First-principles data

- CInTi₂ MAX phase, uniaxial [0001] strain of -2.25%: PBEsol+DMFT coefficient of the T-linear term in the electronic heat capacity 3.180 mJ/(mol K²)
- Cr₂IrN (R3m): r²SCAN energy above the convex hull 110 meV atom⁻¹, E_coh per atom 5.17 eV per atom, N(E_F) 0.45 per eV per atom, bare electronic specific heat coefficient γ 4.28 mJ/(mol K²), calculated density 11.57 g/cm^3, formation energy per atom including spin-orbit coupling -0.447 eV per atom
- Ba₅In₂ (Ibam): r²SCAN energy above the convex hull 8 meV atom⁻¹, E_coh per atom 2.53 eV per atom, N(E_F) 0.29 per eV per atom, bare electronic specific heat coefficient γ 4.76 mJ/(mol K²), calculated density 4.72 g/cm^3
- Sc5HfNi6 (Immm): r²SCAN energy above the convex hull 9 meV atom⁻¹, E_coh per atom 5.00 eV per atom, N(E_F) 0.73 per eV per atom, bare electronic specific heat coefficient γ 20.5 mJ/(mol K²), calculated density 6.68 g/cm^3, formation energy per atom including spin-orbit coupling -0.464 eV per atom
- Cu3Au-type GeMn₃: r²SCAN specific heat (300 K) 0.413 J g⁻¹ K⁻¹, electronic contribution to the heat capacity 1.6 J/(mol K)
- V3N2 (Pmn21), double counting: fixed, bands: r2scan, kelvin: 600: r2SCAN+DMFT at 600 K with a fixed double counting proportion of states on the magnetic ions at the poorer edge of the DMFT band gap, defined as 0 if the gap is absent or set by a broad band 0.00 %, electronic heat capacity coefficient by DMFT 10.55 mJ/(mol K²)
- Cu2CoS3 (Pmmn), +0.5% uniaxial strain along [001]: PBEsol+DMFT coefficient of the T-linear term in the electronic heat capacity 7.116 mJ/(mol K²)
- Fe₂Hf₃Ru (P4/mmm): r²SCAN energy above the convex hull 42 meV atom⁻¹, E_coh per atom 6.16 eV per atom, N(E_F) 0.23 per eV per atom, bare electronic specific heat coefficient γ 3.24 mJ/(mol K²), calculated density 12.98 g/cm^3, formation energy per atom including spin-orbit coupling -0.385 eV per atom
- In₃N₂Sr₇ (Cmmm): r²SCAN energy above the convex hull 19 meV atom⁻¹, E_coh per atom 3.08 eV per atom, N(E_F) 0.50 per eV per atom, bare electronic specific heat coefficient γ 14.3 mJ/(mol K²), calculated density 4.55 g/cm^3
- CaH₆Pt (F4̄3m): r2SCAN, harmonic ratio of upper to lower edge energy of the lowest-energy phonon gap with the r2SCAN meta-GGA (taken as 1 if gapless) 1.64, zero-point energy (ZPE) calculated with r2SCAN 169.2 meV atom⁻¹, r2SCAN vibrational entropy at 298 K 106.4 J/(mol K)
- GaNb₂Pd (P4/mmm): r²SCAN energy above the convex hull 93 meV atom⁻¹, E_coh per atom 5.30 eV per atom, N(E_F) 0.62 per eV per atom, bare electronic specific heat coefficient γ 5.84 mJ/(mol K²), calculated density 9.29 g/cm^3
- MnNb₂Ti₄ (C2/m): r²SCAN energy above the convex hull 68 meV atom⁻¹, E_coh per atom 4.94 eV per atom, N(E_F) 1.11 per eV per atom, bare electronic specific heat coefficient γ 18.27 mJ/(mol K²), calculated density 6.27 g/cm^3
- Sc2GaN3 (P21/m): r²SCAN frequency of the lowest Γ-point optical mode (negative values denote imaginary frequencies) 103.5 cm-1, direction-averaged CLTE at room temperature 9.654 10⁻⁶/K, mean Gruneisen parameter ⟨γ⟩ (300 K) 2.106, isobaric heat capacity at room temperature 117.24 J/(mol K), entropy at 298.15 K 105.96 J/(mol K)
- cubic CuLaO₃: PBEsol+DMFT coefficient of the T-linear term in the electronic heat capacity 3.340 mJ/(mol K²)
- ScTi2N3 (P-3m1): r2SCAN, quasi-harmonic to first order, at constant pressure, with the electrons' part, if any r2SCAN-calculated heat capacity Cp at room temperature 112.8 J/(mol K)
- Gd₂O₅Ru (C2/m): PET-OMat, harmonic, on a structure that the potential relaxed and DFT didn't upper-to-lower edge frequency ratio of the lowest phonon band gap (machine-learning potential, 1 if no gap) 1, vibrational zero-point energy calculated with a machine learning force field 56.7 meV atom⁻¹, vibrational entropy at 298 K from a machine-learning potential 176.0 J/(mol K)